Computed values

Zr2Cu2Ga3 in I4/mmm by r2SCAN → density 7.58 g/cm³, energy above competing phases 290 meV/atom, cohesive energy 4.18 eV/atom, states at Fermi level 0.50 per eV per atom
LiSn(NH2)3 in P2_1/c by r2SCAN+rVV10 → electron mass (at 19° from the normal to the ab plane) 0.44 m_e, electron mass (along b) 1.3 m_e, electron mass (at 19° from a) 2.3 m_e
CaRuAl2 in P4/mmm by r2SCAN → density 4.470 g/cm³, mean distance to the nearest neighbour 2.715 Å, lattice constant a 3.115 Å, lattice constant c 7.468 Å, mean distance from the Al site to its 5 nearest neighbours 2.605 Å
RaB2PbO6 in R-3, substitutional Si impurity at the B site, 1/8 substitution by r2SCAN → computed widest gap near the Fermi level 2.305 eV, computed gap between filled and empty levels 0.413 eV
Ti5Ir in Cmmm by r2SCAN+D4 → magnetic moment 0.00 μB per atom
MgHfCo2 in P4/mmm by r2SCAN → computed band gap with spin-orbit coupling 0.00 eV
Ba2RhCu in Amm2 by r2SCAN → mean Bader basin volume (Ba) 31.1 Å³, mean Bader basin volume (Rh) 32.9 Å³, mean Bader basin volume (Cu) 25.2 Å³
Cd4TeSe3 in R3m, excess electron self-trapped as a small polaron by r2SCAN+rVV10 (remark: no self-trapped carrier was found) → trapping energy 0.00 eV